crystal	space group	functional	result
In₂AlGaB₂Sb₆	No. 1	DFT-r2SCAN	conventional cell volume 321.5 Å³; number of formula units Z 1; volume per atom 26.79 Å³
spinel manganese thiochromite	No. 227	BEEF-vdW	conventional cell volume (Z = 8) 1050 Å³